{"formula": "Br2O3TeZn2", "sg": "Pccn", "xc": "r2SCAN, of the electrons alone, at long wavelengths", "birefringence Δn": 0.046, "refractive index (RI)": 1.942}
{"formula": "BeClN3", "sg": "C2/m", "xc": "r2SCAN, of the electrons alone, at long wavelengths", "birefringence Δn": 0.288, "refractive index (RI)": 1.675}